Calculated properties

| formula | symmetry | method | result |
|---|---|---|---|
| La2ScRh3Sb4 | P-4m2, no. 115 | r²SCAN | Im ε_inter at ħω = 0.5 eV 37; Im ε_inter at ħω = 0.75 eV 17; Im ε_inter at ħω = 1 eV 19; Im ε_inter at ħω = 1.25 eV 16; Im ε_inter at ħω = 1.5 eV 16; Im ε_inter at ħω = 2 eV 14 |
| Ca2Cu2Al3 | C2/m | r²SCAN | Im ε_inter at ħω = 3 eV 9.5; Im ε_inter at ħω = 5 eV 5.2 |
| Zr2PdGa3 | Cm, no. 8 | r²SCAN | Im ε_inter at ħω = 0.5 eV 64; Im ε_inter at ħω = 0.75 eV 42; Im ε_inter at ħω = 1 eV 31; Im ε_inter at ħω = 1.25 eV 23; Im ε_inter at ħω = 1.5 eV 20; Im ε_inter at ħω = 2 eV 18 |
| Cu2Au3 | C2/m, no. 12 | r²SCAN | Im ε_inter at ħω = 3 eV 7.0; Im ε_inter at ħω = 5 eV 4.9 |
| CuAgSn | F-43m, no. 216 | r²SCAN | Im ε_inter at ħω = 0.5 eV 26; Im ε_inter at ħω = 0.75 eV 45; Im ε_inter at ħω = 1 eV 27; Im ε_inter at ħω = 1.25 eV 10; Im ε_inter at ħω = 1.5 eV 5.2; Im ε_inter at ħω = 2 eV 3.0 |
| CaSn5 | Immm, no. 71 | r²SCAN | Im ε_inter at ħω = 3 eV 8.5; Im ε_inter at ħω = 5 eV 5.3 |
| Ta2Nb5Ru | Pbam | r²SCAN | Im ε_inter at ħω = 3 eV 19; Im ε_inter at ħω = 5 eV 18 |
| MgNiAl | Pnma | r²SCAN | Im ε_inter at ħω = 0.5 eV 88; Im ε_inter at ħω = 0.75 eV 48; Im ε_inter at ħω = 1 eV 42; Im ε_inter at ħω = 1.25 eV 28; Im ε_inter at ħω = 1.5 eV 22; Im ε_inter at ħω = 2 eV 17 |